First-principles data

Within r2SCAN, manganese distannide [I4/mcm, tetragonal] is found to have a G-modulus of 42 GPa and a Young's modulus (Y) of 101 GPa.

scheelite-type UGeO₄ was studied in r²SCAN+U, where its G-modulus equals 73 GPa and its Young's modulus (Y) equals 194 GPa.

LaMgIn₂ [P4/mmm, tetragonal] was studied in r2SCAN, where its G-modulus equals 38.3 GPa, its Young's modulus (Y) equals 92.2 GPa, its transverse contraction ratio equals 0.20, its volumetric mass density equals 6.08 g/cm³, its B equals 51.3 GPa and its universal anisotropy equals 0.13.

Ba2MgGe2O7 [P-421m] was studied in r2SCAN, where its G-modulus equals 37 GPa and its Young's modulus (Y) equals 96 GPa.